Computed values

| Compound | Symmetry | Theory | Remark | Result |
|---|---|---|---|---|
| trigonal BaAlSiH | P3m1, #156 | r²SCAN + SOC | The undoped crystal's own electrons and holes change the coefficient by 10 μV/K or more up to 10¹⁹ per cm³ at 900 K, and the second set's often at heavier doping and lower temperature too. Those values hang on the gap, and on giving electrons and holes the same relaxation time. r2SCAN usually makes a gap too narrow. HSE06 gives these bands a gap of 1.18 eV | intrinsic a-axis conductivity per unit relaxation time (σa/τ) at T = 600 K 0.0016 ×10¹⁸ per Ω m s; intrinsic a-axis conductivity per unit relaxation time (σa/τ) at T = 900 K 0.065 ×10¹⁸ per Ω m s; undoped electrical conductivity over relaxation time along the c axis at 600 K 0.00055 ×10¹⁸ per Ω m s; undoped electrical conductivity over relaxation time along the c axis at 900 K 0.025 ×10¹⁸ per Ω m s |
| monoclinic Zr2TiPd4As4 | Pm, #6 | HSE06 + SOC | - | undoped electrical conductivity over relaxation time along the third principal axis at 300 K 20 ×10¹⁸ per Ω m s; undoped electrical conductivity over relaxation time along the third principal axis at 600 K 19 ×10¹⁸ per Ω m s; undoped electrical conductivity over relaxation time along the third principal axis at 900 K 20 ×10¹⁸ per Ω m s |
| Ag3Sc3ZrS8 | R-3m | r²SCAN + SOC | - | undoped conductivity σ divided by scattering time τ at 900 K 0.0027 ×10¹⁸ per Ω m s |
| Hg2GeSiAs4 | I-4 | r²SCAN + SOC | The undoped crystal's own electrons and holes change the coefficient by 10 μV/K or more up to 10¹⁹ per cm³ at 300 K, up to 10¹⁹ at 600 K and up to 10²⁰ at 900 K, and the second set's often at heavier doping and lower temperature too. Those values, of which some even have their sign reversed, hang on the gap, and on giving electrons and holes the same relaxation time. r2SCAN usually makes a gap too narrow | intrinsic a-axis conductivity per unit relaxation time (σa/τ) at T = 300 K 0.37 ×10¹⁸ per Ω m s; intrinsic a-axis conductivity per unit relaxation time (σa/τ) at T = 600 K 1.3 ×10¹⁸ per Ω m s; intrinsic a-axis conductivity per unit relaxation time (σa/τ) at T = 900 K 2.5 ×10¹⁸ per Ω m s; undoped electrical conductivity over relaxation time along the c axis at 300 K 0.83 ×10¹⁸ per Ω m s; undoped electrical conductivity over relaxation time along the c axis at 600 K 2.0 ×10¹⁸ per Ω m s; undoped electrical conductivity over relaxation time along the c axis at 900 K 3.4 ×10¹⁸ per Ω m s |
| orthorhombic RuSbP | Pmn2_1, #31 | r²SCAN + SOC | The undoped crystal's own electrons and holes change the coefficient by 10 μV/K or more up to 10¹⁸ per cm³ at 300 K, up to 10²⁰ at 600 K and up to 10²⁰ at 900 K, and the second set's often at heavier doping and lower temperature too. Those values hang on the gap, and on giving electrons and holes the same relaxation time. r2SCAN usually makes a gap too narrow. HSE06 gives these bands a gap of 0.61 eV | undoped conductivity σ divided by scattering time τ at 300 K 0.030 ×10¹⁸ per Ω m s; undoped conductivity σ divided by scattering time τ at 600 K 0.78 ×10¹⁸ per Ω m s; undoped conductivity σ divided by scattering time τ at 900 K 3.1 ×10¹⁸ per Ω m s |
| rhombohedral Zr3Al4C6 | R-3m, #166 | HSE06 + SOC | - | intrinsic a-axis conductivity per unit relaxation time (σa/τ) at T = 300 K 190 ×10¹⁸ per Ω m s; intrinsic a-axis conductivity per unit relaxation time (σa/τ) at T = 600 K 190 ×10¹⁸ per Ω m s; intrinsic a-axis conductivity per unit relaxation time (σa/τ) at T = 900 K 190 ×10¹⁸ per Ω m s; undoped electrical conductivity over relaxation time along the c axis at 300 K 15 ×10¹⁸ per Ω m s; undoped electrical conductivity over relaxation time along the c axis at 600 K 16 ×10¹⁸ per Ω m s; undoped electrical conductivity over relaxation time along the c axis at 900 K 17 ×10¹⁸ per Ω m s |
| monoclinic LaAs2 | P2_1/c, #14 | HSE06 + SOC | - | undoped electrical conductivity over relaxation time along the third principal axis at 300 K 0.00042 ×10¹⁸ per Ω m s; undoped electrical conductivity over relaxation time along the third principal axis at 600 K 0.054 ×10¹⁸ per Ω m s; undoped electrical conductivity over relaxation time along the third principal axis at 900 K 0.38 ×10¹⁸ per Ω m s |
| tetragonal SrLa4ON4 | I4/m, #87 | r²SCAN + SOC | The undoped crystal's own electrons and holes change the coefficient by 10 μV/K or more up to 10¹⁸ per cm³ at 600 K and up to 10¹⁹ at 900 K, and the second set's often at heavier doping and lower temperature too. Those values, of which some even have their sign reversed, hang on the gap, and on giving electrons and holes the same relaxation time. r2SCAN usually makes a gap too narrow. HSE06 gives these bands a gap of 1.31 eV | intrinsic a-axis conductivity per unit relaxation time (σa/τ) at T = 600 K 0.0070 ×10¹⁸ per Ω m s; intrinsic a-axis conductivity per unit relaxation time (σa/τ) at T = 900 K 0.15 ×10¹⁸ per Ω m s; undoped electrical conductivity over relaxation time along the c axis at 600 K 0.015 ×10¹⁸ per Ω m s; undoped electrical conductivity over relaxation time along the c axis at 900 K 0.31 ×10¹⁸ per Ω m s |
| monoclinic As5Te7I | Cm, #8 | HSE06 + SOC | - | undoped conductivity σ divided by scattering time τ at 300 K 5.7e-05 ×10¹⁸ per Ω m s; undoped conductivity σ divided by scattering time τ at 600 K 0.044 ×10¹⁸ per Ω m s; undoped conductivity σ divided by scattering time τ at 900 K 0.46 ×10¹⁸ per Ω m s |
| orthorhombic Sr3Ga2P4 | Pnnm, #58 | HSE06 + SOC | - | intrinsic a-axis conductivity per unit relaxation time (σa/τ) at T = 600 K 1.5e-05 ×10¹⁸ per Ω m s; intrinsic a-axis conductivity per unit relaxation time (σa/τ) at T = 900 K 0.0014 ×10¹⁸ per Ω m s; σbb/τ at zero doping and T = 600 K 2.6e-05 ×10¹⁸ per Ω m s; σbb/τ at zero doping and T = 900 K 0.0019 ×10¹⁸ per Ω m s; undoped electrical conductivity over relaxation time along the c axis at 600 K 0.00016 ×10¹⁸ per Ω m s; undoped electrical conductivity over relaxation time along the c axis at 900 K 0.014 ×10¹⁸ per Ω m s |
| spinel MgSc2Se4 | Fd-3m, #227 | r²SCAN + SOC | - | undoped conductivity σ divided by scattering time τ at 900 K 0.0010 ×10¹⁸ per Ω m s |
| triclinic BaSi7P10 | P1, #1 | r²SCAN + SOC | The undoped crystal's own electrons and holes change the coefficient by 10 μV/K or more up to 10¹⁸ per cm³ at 900 K, and the second set's often at heavier doping and lower temperature too. Those values hang on the gap, and on giving electrons and holes the same relaxation time. r2SCAN usually makes a gap too narrow. HSE06 gives these bands a gap of 1.38 eV | undoped conductivity σ divided by scattering time τ at 600 K 0.00049 ×10¹⁸ per Ω m s; undoped conductivity σ divided by scattering time τ at 900 K 0.024 ×10¹⁸ per Ω m s |
| hexagonal TbAuSn | P6_3mc, #186 | r²SCAN + SOC | The undoped crystal's own electrons and holes change the coefficient by 10 μV/K or more up to 10²⁰ per cm³ at 300 K, up to 10²⁰ at 600 K and up to 10²⁰ at 900 K, and the second set's often at heavier doping and lower temperature too. Those values, of which some even have their sign reversed, hang on the overlap, and on giving electrons and holes the same relaxation time. r2SCAN can close a real gap. In the DFT code and without spin-orbit coupling, HSE06 gives these bands no gap | intrinsic a-axis conductivity per unit relaxation time (σa/τ) at T = 300 K 62 ×10¹⁸ per Ω m s; intrinsic a-axis conductivity per unit relaxation time (σa/τ) at T = 600 K 64 ×10¹⁸ per Ω m s; intrinsic a-axis conductivity per unit relaxation time (σa/τ) at T = 900 K 68 ×10¹⁸ per Ω m s; undoped electrical conductivity over relaxation time along the c axis at 300 K 21 ×10¹⁸ per Ω m s; undoped electrical conductivity over relaxation time along the c axis at 600 K 23 ×10¹⁸ per Ω m s; undoped electrical conductivity over relaxation time along the c axis at 900 K 26 ×10¹⁸ per Ω m s |
| orthorhombic CuNiSbS3 | P2_12_12_1, #19 | r²SCAN + SOC | The undoped crystal's own electrons and holes change the coefficient by 10 μV/K or more up to 10¹⁹ per cm³ at 600 K and up to 10²⁰ at 900 K, and the second set's often at heavier doping and lower temperature too. Those values hang on the gap, and on giving electrons and holes the same relaxation time. r2SCAN usually makes a gap too narrow | intrinsic a-axis conductivity per unit relaxation time (σa/τ) at T = 300 K 0.00033 ×10¹⁸ per Ω m s; intrinsic a-axis conductivity per unit relaxation time (σa/τ) at T = 600 K 0.098 ×10¹⁸ per Ω m s; intrinsic a-axis conductivity per unit relaxation time (σa/τ) at T = 900 K 0.77 ×10¹⁸ per Ω m s; σbb/τ at zero doping and T = 300 K 0.00018 ×10¹⁸ per Ω m s; σbb/τ at zero doping and T = 600 K 0.065 ×10¹⁸ per Ω m s; σbb/τ at zero doping and T = 900 K 0.56 ×10¹⁸ per Ω m s |
| ScSbTe3 | Pnma | r²SCAN + SOC | The undoped crystal's own electrons and holes change the coefficient by 10 μV/K or more up to 10¹⁸ per cm³ at 600 K and up to 10¹⁹ at 900 K, and the second set's often at heavier doping and lower temperature too. Those values hang on the gap, and on giving electrons and holes the same relaxation time. r2SCAN usually makes a gap too narrow. HSE06 gives these bands a gap of 0.95 eV | intrinsic a-axis conductivity per unit relaxation time (σa/τ) at T = 600 K 0.0030 ×10¹⁸ per Ω m s; intrinsic a-axis conductivity per unit relaxation time (σa/τ) at T = 900 K 0.043 ×10¹⁸ per Ω m s; σbb/τ at zero doping and T = 600 K 0.014 ×10¹⁸ per Ω m s; σbb/τ at zero doping and T = 900 K 0.24 ×10¹⁸ per Ω m s; undoped electrical conductivity over relaxation time along the c axis at 600 K 0.0032 ×10¹⁸ per Ω m s; undoped electrical conductivity over relaxation time along the c axis at 900 K 0.044 ×10¹⁸ per Ω m s |
| rhombohedral Ag3NSeO3 | R3c, #161 | r²SCAN + SOC | The undoped crystal's own electrons and holes change the coefficient by 10 μV/K or more up to 10¹⁹ per cm³ at 900 K, and the second set's often at heavier doping and lower temperature too. Those values, of which some even have their sign reversed, hang on the gap, and on giving electrons and holes the same relaxation time. r2SCAN usually makes a gap too narrow. HSE06 gives these bands a gap of 1.84 eV | intrinsic a-axis conductivity per unit relaxation time (σa/τ) at T = 600 K 0.0016 ×10¹⁸ per Ω m s; intrinsic a-axis conductivity per unit relaxation time (σa/τ) at T = 900 K 0.054 ×10¹⁸ per Ω m s; undoped electrical conductivity over relaxation time along the c axis at 600 K 0.0013 ×10¹⁸ per Ω m s; undoped electrical conductivity over relaxation time along the c axis at 900 K 0.046 ×10¹⁸ per Ω m s |
| monoclinic HgSnS | P2_1/m, #11 | r²SCAN + SOC | The undoped crystal's own electrons and holes change the coefficient by 10 μV/K or more up to 10²⁰ per cm³ at 300 K, up to 10²⁰ at 600 K and up to 10²⁰ at 900 K, and the second set's often at heavier doping and lower temperature too. Those values hang on the overlap, and on giving electrons and holes the same relaxation time. r2SCAN can close a real gap. HSE06 gives these bands no gap | electrical conductivity per relaxation time σ/τ of the undoped material in its most conductive direction at 300 K 28 ×10¹⁸ per Ω m s; electrical conductivity per relaxation time σ/τ of the undoped material in its most conductive direction at 600 K 39 ×10¹⁸ per Ω m s; electrical conductivity per relaxation time σ/τ of the undoped material in its most conductive direction at 900 K 52 ×10¹⁸ per Ω m s; σ/τ (no doping, second principal direction, T = 300 K) 10 ×10¹⁸ per Ω m s; σ/τ (no doping, second principal direction, T = 600 K) 13 ×10¹⁸ per Ω m s; σ/τ (no doping, second principal direction, T = 900 K) 18 ×10¹⁸ per Ω m s |
| monoclinic LiSbS2 | C2/c, #15 | HSE06 + SOC | - | undoped conductivity σ divided by scattering time τ at 600 K 0.00095 ×10¹⁸ per Ω m s; undoped conductivity σ divided by scattering time τ at 900 K 0.033 ×10¹⁸ per Ω m s |
| orthorhombic IrPTe | Pbca, #61 | r²SCAN + SOC | The undoped crystal's own electrons and holes change the coefficient by 10 μV/K or more up to 10¹⁸ per cm³ at 900 K, and the second set's often at heavier doping and lower temperature too. Those values hang on the gap, and on giving electrons and holes the same relaxation time. r2SCAN usually makes a gap too narrow. HSE06 gives these bands a gap of 1.54 eV | undoped conductivity σ divided by scattering time τ at 600 K 0.00031 ×10¹⁸ per Ω m s; undoped conductivity σ divided by scattering time τ at 900 K 0.017 ×10¹⁸ per Ω m s |
| MgCu4Sn | F-43m | HSE06 + SOC | - | undoped conductivity σ divided by scattering time τ at 300 K 440 ×10¹⁸ per Ω m s; undoped conductivity σ divided by scattering time τ at 600 K 440 ×10¹⁸ per Ω m s; undoped conductivity σ divided by scattering time τ at 900 K 450 ×10¹⁸ per Ω m s |
| monoclinic BaAuSe3 | P2_1/m, #11 | r²SCAN + SOC | The undoped crystal's own electrons and holes change the coefficient by 10 μV/K or more up to 10²¹ per cm³ at 300 K, up to 10²¹ at 600 K and up to 10²¹ at 900 K, and the second set's often at heavier doping and lower temperature too. Those values, of which some even have their sign reversed, hang on the overlap, and on giving electrons and holes the same relaxation time. r2SCAN can close a real gap. HSE06 gives these bands no gap | undoped conductivity σ divided by scattering time τ at 300 K 190 ×10¹⁸ per Ω m s; undoped conductivity σ divided by scattering time τ at 600 K 190 ×10¹⁸ per Ω m s; undoped conductivity σ divided by scattering time τ at 900 K 190 ×10¹⁸ per Ω m s |
| orthorhombic Zn2SnO4 | Cmmm, #65 | r²SCAN + SOC | The undoped crystal's own electrons and holes change the coefficient by 10 μV/K or more up to 10¹⁸ per cm³ at 900 K, and the second set's often at heavier doping and lower temperature too. Those values hang on the gap, and on giving electrons and holes the same relaxation time. r2SCAN usually makes a gap too narrow. HSE06 gives these bands a gap of 2.49 eV | undoped conductivity σ divided by scattering time τ at 900 K 0.0042 ×10¹⁸ per Ω m s |
| In4Te3 | Pnnm | r²SCAN + SOC | The undoped crystal's own electrons and holes change the coefficient by 10 μV/K or more up to 10¹⁸ per cm³ at 600 K and up to 10¹⁹ at 900 K, and the second set's often at heavier doping and lower temperature too. Those values, of which some even have their sign reversed, hang on the gap, and on giving electrons and holes the same relaxation time. r2SCAN usually makes a gap too narrow. HSE06 gives these bands a gap of 0.44 eV | undoped conductivity σ divided by scattering time τ at 300 K 0.0027 ×10¹⁸ per Ω m s; undoped conductivity σ divided by scattering time τ at 600 K 0.14 ×10¹⁸ per Ω m s; undoped conductivity σ divided by scattering time τ at 900 K 0.76 ×10¹⁸ per Ω m s |
| monoclinic CaSn5Se6 | C2/m, #12 | HSE06 + SOC | - | undoped conductivity σ divided by scattering time τ at 300 K 0.00089 ×10¹⁸ per Ω m s; undoped conductivity σ divided by scattering time τ at 600 K 0.099 ×10¹⁸ per Ω m s; undoped conductivity σ divided by scattering time τ at 900 K 0.72 ×10¹⁸ per Ω m s |
| monoclinic GeAsP | P2_1, #4 | r²SCAN + SOC | The undoped crystal's own electrons and holes change the coefficient by 10 μV/K or more up to 10¹⁸ per cm³ at 900 K, and the second set's often at heavier doping and lower temperature too. Those values hang on the gap, and on giving electrons and holes the same relaxation time. r2SCAN usually makes a gap too narrow. HSE06 gives these bands a gap of 1.42 eV | undoped conductivity σ divided by scattering time τ at 600 K 0.00022 ×10¹⁸ per Ω m s; undoped conductivity σ divided by scattering time τ at 900 K 0.016 ×10¹⁸ per Ω m s |
| WMo2Te4Se2 | P3m1 | HSE06 + SOC | - | undoped conductivity σ divided by scattering time τ at 600 K 0.0066 ×10¹⁸ per Ω m s; undoped conductivity σ divided by scattering time τ at 900 K 0.11 ×10¹⁸ per Ω m s |
| tetragonal AgHg2AlSe4 | I-42m, #121 | HSE06 + SOC | - | undoped conductivity σ divided by scattering time τ at 600 K 0.00069 ×10¹⁸ per Ω m s; undoped conductivity σ divided by scattering time τ at 900 K 0.027 ×10¹⁸ per Ω m s |
| Ag2HgSnSe3S | Cm | r²SCAN + SOC | The undoped crystal's own electrons and holes change the coefficient by 10 μV/K or more up to 10¹⁸ per cm³ at 300 K, up to 10¹⁹ at 600 K and up to 10²⁰ at 900 K, and the second set's often at heavier doping and lower temperature too. Those values, of which some even have their sign reversed, hang on the gap, and on giving electrons and holes the same relaxation time. r2SCAN usually makes a gap too narrow. HSE06 gives these bands a gap of 0.57 eV | undoped conductivity σ divided by scattering time τ at 300 K 0.11 ×10¹⁸ per Ω m s; undoped conductivity σ divided by scattering time τ at 600 K 0.89 ×10¹⁸ per Ω m s; undoped conductivity σ divided by scattering time τ at 900 K 2.2 ×10¹⁸ per Ω m s |
| orthorhombic Pt3Si | Pnma, #62 | r²SCAN + SOC | The undoped crystal's own electrons and holes change the coefficient by 10 μV/K or more up to 10²¹ per cm³ at 300 K, up to 10²¹ at 600 K and up to 10²¹ at 900 K, and the second set's often at heavier doping and lower temperature too. Those values hang on the overlap, and on giving electrons and holes the same relaxation time | undoped electrical conductivity over relaxation time along the c axis at 300 K 110 ×10¹⁸ per Ω m s; undoped electrical conductivity over relaxation time along the c axis at 600 K 120 ×10¹⁸ per Ω m s; undoped electrical conductivity over relaxation time along the c axis at 900 K 130 ×10¹⁸ per Ω m s |
| trigonal ordered Mg0.5Zn0.5Te | P3m1, #156 | r²SCAN + SOC | - | undoped conductivity σ divided by scattering time τ at 900 K 0.00019 ×10¹⁸ per Ω m s |
| rhombohedral SrSn2As2 | R-3m, #166 | HSE06 + SOC | - | intrinsic a-axis conductivity per unit relaxation time (σa/τ) at T = 300 K 0.72 ×10¹⁸ per Ω m s; intrinsic a-axis conductivity per unit relaxation time (σa/τ) at T = 600 K 3.9 ×10¹⁸ per Ω m s; intrinsic a-axis conductivity per unit relaxation time (σa/τ) at T = 900 K 9.2 ×10¹⁸ per Ω m s; undoped electrical conductivity over relaxation time along the c axis at 300 K 0.39 ×10¹⁸ per Ω m s; undoped electrical conductivity over relaxation time along the c axis at 600 K 1.9 ×10¹⁸ per Ω m s; undoped electrical conductivity over relaxation time along the c axis at 900 K 4.3 ×10¹⁸ per Ω m s |
| tetragonal Ca4BiSbS | I4mm, #107 | r²SCAN + SOC | The undoped crystal's own electrons and holes change the coefficient by 10 μV/K or more up to 10¹⁸ per cm³ at 900 K, and the second set's often at heavier doping and lower temperature too. Those values hang on the gap, and on giving electrons and holes the same relaxation time. r2SCAN usually makes a gap too narrow | undoped conductivity σ divided by scattering time τ at 600 K 0.0010 ×10¹⁸ per Ω m s; undoped conductivity σ divided by scattering time τ at 900 K 0.029 ×10¹⁸ per Ω m s |